Within r2SCAN + spin-orbit coupling, mobile holes (h⁺) in SrBi$_2$F$_8$ (space group C2/m) is found to have a thermoelectric power at 300 K and a carrier density of 1e+18 cm⁻³ of 637 μV/K, a thermoelectric power at 300 K and a carrier density of 1e+19 cm⁻³ of 439 μV/K, a thermoelectric power at 300 K and a carrier density of 1e+20 cm⁻³ of 246 μV/K and a thermoelectric power at 300 K and a carrier density of 1e+21 cm⁻³ of 84 μV/K. Mobile holes (h⁺) in Sr$_5$CaTe$_6$ (space group C2/m) was studied in r2SCAN + spin-orbit coupling, where its thermoelectric power at 300 K and a carrier density of 1e+18 cm⁻³ equals 462 μV/K, its thermoelectric power at 300 K and a carrier density of 1e+19 cm⁻³ equals 268 μV/K, its thermoelectric power at 300 K and a carrier density of 1e+20 cm⁻³ equals 103 μV/K and its thermoelectric power at 300 K and a carrier density of 1e+21 cm⁻³ equals 29 μV/K. Within HSE06 + spin-orbit coupling, holes in LaPdScSe3 (space group P21/m) is found to have a thermoelectric power at 300 K and a carrier density of 1e+18 cm⁻³ of 374 μV/K, a thermoelectric power at 300 K and a carrier density of 1e+19 cm⁻³ of 241 μV/K, a thermoelectric power at 300 K and a carrier density of 1e+20 cm⁻³ of 94 μV/K and a thermoelectric power at 300 K and a carrier density of 1e+21 cm⁻³ of 2 μV/K. Mobile holes (h⁺) in TlAlSe$_2$ (space group I4/mcm) was studied in HSE06 + spin-orbit coupling, where its thermoelectric power at 300 K and a carrier density of 1e+18 cm⁻³ equals 503 μV/K, its thermoelectric power at 300 K and a carrier density of 1e+19 cm⁻³ equals 307 μV/K, its thermoelectric power at 300 K and a carrier density of 1e+20 cm⁻³ equals 125 μV/K and its thermoelectric power at 300 K and a carrier density of 1e+21 cm⁻³ equals 23 μV/K. Within r2SCAN + spin-orbit coupling, electron transport in LuTa$_3$O$_9$ (space group P2$_1$/m) is found to have a thermoelectric power at 300 K and a carrier density of 1e+18 cm⁻³ of -595 μV/K, a thermoelectric power at 300 K and a carrier density of 1e+19 cm⁻³ of -399 μV/K, a thermoelectric power at 300 K and a carrier density of 1e+20 cm⁻³ of -215 μV/K and a thermoelectric power at 300 K and a carrier density of 1e+21 cm⁻³ of -71 μV/K. Mobile holes (h⁺) in Ba$_3$Sc(CO$_3$)F$_7$ (space group Cmcm) was studied in HSE06 + spin-orbit coupling (remark: The holes are so heavy that they may hop rather than move in bands, which the calculation assumes), where its thermoelectric power at 300 K and a carrier density of 1e+18 cm⁻³ equals 770 μV/K, its thermoelectric power at 300 K and a carrier density of 1e+19 cm⁻³ equals 571 μV/K, its thermoelectric power at 300 K and a carrier density of 1e+20 cm⁻³ equals 372 μV/K and its thermoelectric power at 300 K and a carrier density of 1e+21 cm⁻³ equals 171 μV/K. Electron transport in AsOF (space group Cc) was studied in HSE06 + spin-orbit coupling, where its thermoelectric power at 300 K and a carrier density of 1e+18 cm⁻³ equals -545 μV/K, its thermoelectric power at 300 K and a carrier density of 1e+19 cm⁻³ equals -351 μV/K, its thermoelectric power at 300 K and a carrier density of 1e+20 cm⁻³ equals -189 μV/K and its thermoelectric power at 300 K and a carrier density of 1e+21 cm⁻³ equals -92 μV/K. Electron transport in ZrP$_2$ (space group Pnma) was studied in HSE06 + spin-orbit coupling, where its thermoelectric power at 300 K and a carrier density of 1e+20 cm⁻³ equals -1 μV/K and its thermoelectric power at 300 K and a carrier density of 1e+21 cm⁻³ equals 0 μV/K.